DFT results

Compound  Space group  Method  Result
SrIrO4  Cmc21  r2SCAN  bulk modulus K 112 GPa
LaTcO4Br  C2/m  r2SCAN  energy above hull (E_hull) 25 meV per atom; cohesive energy Ec 5.52 eV per atom; density 4.56 g/cm³